Simulation summary

Crystal  Space group  Method  Remark  Result  expt.
Hg2BeTe3  Imm2  r²SCAN  -  electronic dielectric constant 10.97; minimum optical phonon frequency at q = 0 22 cm⁻¹; maximum phonon frequency ω_max at Γ (with NAC) 441 cm⁻¹; average frequency ω_avg of the polar lattice vibrations 65 cm⁻¹  -
CsVMo2O8  P-3m1  r²SCAN+U and HSE06  has imaginary modes  electronic dielectric constant 3.20; ionic dielectric constant 3.60; index of refraction (n) 1.79; linear birefringence 0.121; reflectivity below the band gap 0.080; electronic polarisability 23.0 Å³ per formula unit  -
CaGa2O4 (calcium gallate)  Ama2  HSE06  -  electronic dielectric constant 3.04; index of refraction (n) 1.74; linear birefringence 0.042; reflectivity below the band gap 0.073; electronic polarisability 9.24 Å³ per formula unit  CaGa2O4 (phase not stated): refractive index 1.751 (at 589 nm, least principal value)
Rb2W2O7  P21/c  HSE06  -  electronic dielectric constant 3.56; index of refraction (n) 1.89; linear birefringence 0.209; reflectivity below the band gap 0.094; electronic polarisability 18.7 Å³ per formula unit  -
AlWO4  Cmmm  HSE06  -  electronic dielectric constant 5.43; index of refraction (n) 2.33; linear birefringence 0.838; reflectivity below the band gap 0.160; electronic polarisability 8.59 Å³ per formula unit  -
InOCl  Pmmn  HSE06  -  electronic dielectric constant 3.34; index of refraction (n) 1.83; linear birefringence 0.126; reflectivity below the band gap 0.086; electronic polarisability 6.07 Å³ per formula unit  -
SrFe2(P2O7)2  P-1  HSE06  -  electronic dielectric constant 3.03; index of refraction (n) 1.74; linear birefringence 0.056; reflectivity below the band gap 0.073; electronic polarisability 24.8 Å³ per formula unit  -
AgBSe2  C2/c  r²SCAN and r²SCAN+rVV10  has imaginary modes  electronic dielectric constant 7.73; index of refraction (n) 2.78; linear birefringence 0.372; reflectivity below the band gap 0.222; electronic polarisability 13.0 Å³ per formula unit; maximum polar-mode LO frequency ωLO 615 cm⁻¹  -
VIrGe  F-43m  HSE06  -  electronic dielectric constant 20.9; index of refraction (n) 4.57; linear birefringence 0.000; reflectivity below the band gap 0.411; electronic polarisability 10.1 Å³ per formula unit  -
SrAgBiF6  P4_2nm  r²SCAN  has imaginary modes  electronic dielectric constant 2.49; index of refraction (n) 1.58; linear birefringence 0.053; reflectivity below the band gap 0.050; electronic polarisability 13.2 Å³ per formula unit; maximum polar-mode LO frequency ωLO 458 cm⁻¹  -
K3NaFe2O8  P-3m1  r²SCAN+U and HSE06  -  electronic dielectric constant 2.83; index of refraction (n) 1.68; linear birefringence 0.006; reflectivity below the band gap 0.065; electronic polarisability 19.5 Å³ per formula unit; maximum polar-mode LO frequency ωLO 966 cm⁻¹  -
GaWMoO6  Pc  HSE06  -  electronic dielectric constant 6.15; index of refraction (n) 2.48; linear birefringence 0.128; reflectivity below the band gap 0.181; electronic polarisability 14.9 Å³ per formula unit  -
Y2Ag2Te3S  Cm  r²SCAN and r²SCAN+rVV10  -  electronic dielectric constant 9.42; ionic dielectric constant 9.37; index of refraction (n) 3.07; linear birefringence 0.114; reflectivity below the band gap 0.258; electronic polarisability 38.3 Å³ per formula unit  -
MgV4O10  P-1  r²SCAN+U and HSE06  -  electronic dielectric constant 3.68; ionic dielectric constant 4.22; index of refraction (n) 1.92; linear birefringence 0.325; reflectivity below the band gap 0.099; electronic polarisability 22.8 Å³ per formula unit  -
ZnAlAsS  Pca21  r²SCANh  -  electronic dielectric constant 6.49; minimum optical phonon frequency at q = 0 74 cm⁻¹; maximum phonon frequency ω_max at Γ (with NAC) 428 cm⁻¹  -
CoGeF6  R-3  r²SCAN+U and HSE06  -  electronic dielectric constant 2.19; ionic dielectric constant 3.03; index of refraction (n) 1.48; linear birefringence 0.008; reflectivity below the band gap 0.038; electronic polarisability 6.45 Å³ per formula unit  -
LaAgSeS  R-3m  r²SCAN and r²SCAN+rVV10  -  electronic dielectric constant 7.27; ionic dielectric constant 9.86; index of refraction (n) 2.70; linear birefringence 0.028; reflectivity below the band gap 0.211; electronic polarisability 16.3 Å³ per formula unit  -
SrSbAsO6  P312  r²SCAN  -  electronic dielectric constant 3.26; ionic dielectric constant 6.03; index of refraction (n) 1.81; linear birefringence 0.168; reflectivity below the band gap 0.083; electronic polarisability 12.5 Å³ per formula unit  -
Zn(NH3)CO3  Pna2_1  r²SCAN and r²SCAN+rVV10  -  electronic dielectric constant 2.45; ionic dielectric constant 2.32; index of refraction (n) 1.57; linear birefringence 0.088; reflectivity below the band gap 0.049; electronic polarisability 7.09 Å³ per formula unit  -
CaScAlSiO6  C2  HSE06  -  electronic dielectric constant 3.04; index of refraction (n) 1.74; linear birefringence 0.020; reflectivity below the band gap 0.074; electronic polarisability 11.3 Å³ per formula unit  -
Dion–Jacobson rubidium calcium tantalate  -  r²SCAN  has imaginary modes  electronic dielectric constant 3.84; index of refraction (n) 1.96; linear birefringence 0.098; reflectivity below the band gap 0.105; electronic polarisability 26.7 Å³ per formula unit; maximum polar-mode LO frequency ωLO 930 cm⁻¹  -
Sr4MoO6  C2/c  r²SCAN+U and HSE06  -  electronic dielectric constant 3.98; ionic dielectric constant 12.7; index of refraction (n) 2.00; linear birefringence 0.110; reflectivity below the band gap 0.111; electronic polarisability 19.9 Å³ per formula unit  -
α-zinc molybdate  -  PBE+D3  D3 may have made this false  electronic dielectric constant 3.74  -
Ga2GeTe  I-42d  HSE06+D3  -  electronic dielectric constant 12.28; minimum optical phonon frequency at q = 0 58 cm⁻¹; maximum phonon frequency ω_max at Γ (with NAC) 312 cm⁻¹  -